compound & space group & method & mean electron effective mass [m_e] \\
\hline
BAlN2 & Pca21 & DFT-LDA & 0.65 \\